formula & space group & functional & result \\
\hline
ZnBaSb$_2$Te$_5$ & Cmcm, No. 63 & HSEsol & conventional cell volume 1363 Å³; number of formula units Z 4; volume per atom 37.87 Å³ \\
Nb3Ir & Pm-3n & PET-OMAD-S (machine-learned potential) & unit cell volume 133.8 Å³; number of atoms in the cell 8 \\